First-principles data

When a vacancy on the Si sublattice (V_Si) in 4H-silicon carbide (Wyckoff site 2a, x = 0, y = 0, z = 0) is calculated with HSE06, the PL FWHM (300 K, electron capture, initial charge +2) is 0.43 eV.

We ran HSE06 on interstitial Ca diffusion in rutile titanium dioxide (space group P4_2/mnm) (doubly positive) (remark: The test that the top is a first-order saddle didn't settle) and found that its migration barrier Em in the [0 0 1] direction is 1.40 eV.

We ran r2SCAN+rVV10 on K3Te6TlU2 (space group C2/m) and found that its magnetization M is 0.0 Bohr magnetons per atom.

We ran r2SCAN+rVV10 on A15 BiNb3 and found that its heat of formation is -0.1 eV/atom.

When AuZn2Ag (space group P4/mmm) is calculated with HSE06, the density of states within about 0.2 eV of the Fermi energy is 0.194 states/eV per atom and the mean Fermi velocity ⟨vF⟩ is 16.37 10⁵ m/s.

When KRbS2SiTe (space group C2/m) is calculated with r2SCAN+rVV10, the average electron effective mass is 1.00 m0.

We ran r2SCAN+rVV10 on C7H8CuIN2O2 (space group P-1) and found that its bulk modulus is 17 GPa.

When V on Cd's site in Cd3Te2Se (space group Cc) (site 4a at 0 0.08 0) is calculated with r2SCAN+rVV10 with HSE06 band edges, the E(1+/0) - E_VBM is 0.91 eV and the E_CBM - E(1+/0) is 0.55 eV.

We ran LDA on Rb2MgI3Cl (space group Immm) and found that its heat of formation is -1.9 eV/atom.

We ran r2SCAN+U+rVV10 on Cl6KMo (space group C2/c) and found that its E above hull is 14 meV/atom and its ρ_calc is 2.68 g/cm^3.

We ran PBEsol on Au2Si2Y (space group I4/mmm) (strained +4.5% in shear between [110] and [001]) and found that its density of states within about 0.2 eV of the Fermi energy is 0.236 states/eV per atom, its strain energy is 7.474 meV/atom and its shearing stress (τ) is 2.945 GPa.

We ran r2SCAN+rVV10 shifted to the HSE06 gap on BaCeCl8Na2 (space group P2/m) and found that its index of refraction for 589 nm light polarized perpendicular to the bc-plane is 2.16, its refractive index at 589 nm for light polarized along b is 2.28 and its nc(589 nm) is 2.34.

When ScTe (scandium monotelluride) (space group P6_3/mmc) ((0001)-plane biaxial strain: -1%) is calculated with LDA, the computed VBM–CBM gap is 0.0 eV.

When a cubic PbS(111)/rhombohedral Bi2Te3(0001) stack is calculated with r2SCAN+rVV10, the work of separation W_sep is 0.31 J m⁻² and the minimum distance across the interface d_min is 3.50 angstrom.

We ran r2SCAN+rVV10 on AcCl6Cs2Tl (space group P2_1/c) and found that its E above hull is 64 meV/atom, its cohesive energy Ec is 3.88 eV/atom, its ρ_calc is 4.02 g/cm^3 and its formation energy per atom including spin-orbit coupling is -2.303 eV/atom.

When Co6PdTi5 (space group Cmmm) is calculated with r²SCAN, the second-order elastic constant C11 is 283 GPa, the second-order elastic constant C12 is 88.6 GPa, the second-order elastic constant C13 is 130 GPa, the second-order elastic constant C22 is 287 GPa, the second-order elastic constant C23 is 127 GPa and the second-order elastic constant C33 is 248 GPa.